{"compound": "BiMgIn2O6", "space_group": "R3", "method": "DFT (r2SCAN)", "magnitude of ms(O) with SOC [μ_B]": 0.12}
{"compound": "MnPd2", "space_group": "Pnma", "method": "DFT (r2SCAN)", "remark": "without LO-TO splitting", "top zone-centre optical mode [1/cm]": 218}
{"compound": "BaBeF4", "space_group": "Pnma", "system": "(100)-oriented surface, outermost layer Ba, subsurface F", "method": "DFT (r2SCAN)", "ESS − EV (filled surface states) [eV]": 0.36, "tensile surface stress τ averaged over in-plane directions [N/m]": 0.0}
{"compound": "Na2CrNpO6", "space_group": "P2_1/c", "method": "r2SCAN+U", "mean Bader effective charge QB of Na [e]": 0.89, "mean Bader effective charge QB of Cr [e]": 1.95, "mean Bader effective charge QB of Np [e]": 2.91, "mean Bader effective charge QB of O [e]": -1.11}